r²SCAN+rVV10 run on C15H17NO5S2 (P2_1) finished: energy above hull = 208 meV/atom, cohesive energy = 4.79 eV/atom, density = 1.54 g/cm³
DFT-r2SCAN run on hexagonal NdPO4 (remark: 4f levels left out) finished: calculated band gap = 5.97 eV
DFT-r2SCAN run on CaYPd2Ga2 (P-3m1) finished: plasma frequency = 5.41 eV, rms Fermi velocity = 6.46 ×10⁵ m/s, resistivity times mean free path = 11.4 ×10⁻¹⁶ Ω m², lowest plasma frequency = 4.04 eV, highest plasma frequency = 5.98 eV, resistivity times mean free path along best axis = 9.76 ×10⁻¹⁶ Ω m²
HSE06 + spin-orbit coupling run on Ca2BN2H (Pnma), holes finished: highest power factor over relaxation time (with a coefficient of at least 100 microvolt per K, 300 K) = 11 ×10¹⁰ W/(m K² s)
PET-OMat-S (machine-learned potential) run on TaPt2 (I4/mmm) finished: lowest optical phonon at the zone centre (negative if imaginary) = 105.0 cm⁻¹
DFT-PBEsol run on V2MoTiN4 (P-6m2), same cell size and shape as V2MoCrN4 finished: bulk modulus = 412 GPa
DFT-r2SCAN run on AgZrSnS4 (Imma) finished: width of hyperbolic range = 0.16 eV, mean interband ε2 from 800 to 2500 nm = 1.3
DFT-r2SCAN run on V2Au3Sb4 (P6_3/mmc) finished: states at the Fermi level per eV per atom of its element (V 3d) = 0.79, states at the Fermi level per eV per atom of its element (Au 5d) = 0.10, states at the Fermi level per eV per atom of its element (Sb 5s) = 0.019, states at the Fermi level per eV per atom of its element (Sb 5p) = 0.28
r²SCAN+U run on Cu2Te2O5Br2 (P-4) finished: calculated band gap = 1.58 eV
r²SCAN with HSE06 band edges run on GaVO4 (C2/m), Mg_Ga center (remark: further charges may be stable) finished: transition level below conduction band (+1/-1) = 3.09 eV
DFT-r2SCAN run on Sc6AsSe5 (C2/m) finished: elastic constant (C44) = 66.1 GPa, elastic constant (C55) = 64.1 GPa, elastic constant (C66) = 48.6 GPa, elastic constant (C15) = -21.8 GPa, elastic constant (C25) = 22.0 GPa, elastic constant (C35) = -0.3 GPa
DFT-r2SCAN run on Sc2Mg2CuAgAu2 (P-4m2) finished: interband ε2 (0.5 eV) = 95, interband ε2 (0.75 eV) = 54, interband ε2 (1 eV) = 23, interband ε2 (1.25 eV) = 12, interband ε2 (1.5 eV) = 7.7, interband ε2 (2 eV) = 6.5
DFT-r2SCAN run on Th3Pt4Al4 (Immm) finished: permittivity at 633 nm (ε1) = 1.9, permittivity at 633 nm (ε2) = 18
the Boltzmann equation for a metal (on r²SCAN's electron-phonon coupling, with PBEsol's spin-orbit correction) run on TaMoTe4 (Pmn2_1) finished: mean free path of electrons at 300 K in r2SCAN, with any correction for spin-orbit coupling = 4.1 nm, phonon-limited resistivity at 300 K in r2SCAN, with any correction for spin-orbit coupling = 97.46 μΩ cm, resistivity at 300 K of a square wire 8 nm wide in r2SCAN, with any correction for spin-orbit coupling = 66.7 μΩ cm, Drude lifetime of the electrons at 300 K in r2SCAN, with any correction for spin-orbit coupling = 11.1 fs, ratio of the highest to the lowest resistivity by direction = 7.48, phonon-limited resistivity at 300 K along the best direction = 50.59 μΩ cm
DFT-r2SCAN run on Ag12Zn3Sn (P4/mmm) (remark: metallic, and in good metals electrons carry most of the heat) finished: bulk over shear modulus = 3.86, longitudinal sound speed = 3.70 km/s, transverse sound speed = 1.62 km/s, mean sound speed = 1.83 km/s, Debye temperature = 212 K, minimum lattice thermal conductivity = 0.58 W/(m K)
MACE-MPA-0 (machine-learned potential) run on Ga3Al3N2As4 (P3m1) finished: lowest optical phonon at the zone centre (negative if imaginary) = 41.48 cm⁻¹
r²SCAN+rVV10 run on cubic InAs(110)/tetragonal Ba2CaWO6(112) interface finished: work of separation = 0.836 J/m², shortest distance across = 2.11 Å, interface dipole = 0.895 eV
DFT-r2SCAN run on Pu2Cl3F2 (C2/m) finished: electron effective mass = 11.00 m_e
r²SCAN+rVV10 run on Na(H3PO4)(HSO4) (P2_1) finished: field gradient Vzz (S) = 4.62 ×10²¹ V/m², field gradient's asymmetry (S) = 0.58, quadrupole coupling size (S) = 7.75 MHz, highest NQR line (S) = 4.09 MHz
DFT-r2SCAN run on Na4LiCl5 (C2/m) finished: distance to the next valence band = 0.00 eV
r²SCAN with HSE06 band edges run on Na2MgSi5O12 (P2/c), Li on Mg's site finished: unpaired electrons (charge +1) = 2, unpaired electrons (charge 0) = 1, unpaired electrons (charge -1) = 0.00
r²SCAN+rVV10 run on Sr2B2S5 (P1) finished: shear modulus = 12.6 GPa, Young's modulus = 32.7 GPa, Poisson ratio = 0.30, density = 2.66 g/cm³, hydrostatic bulk modulus = 21.3 GPa, universal anisotropy index = 3.0
DFT-r2SCAN run on TiIrPtZn (I-4m2), Ir-193 Moessbauer spectrometry finished: isomer shift against Ir metal (Ir) = 0.26 mm/s
DFT-r2SCAN run on MgS (R3m) finished: bulk over shear modulus = 2.84, longitudinal sound speed = 6.53 km/s, transverse sound speed = 3.19 km/s, mean sound speed = 3.59 km/s, Debye temperature = 377 K, minimum lattice thermal conductivity = 0.90 W/(m K)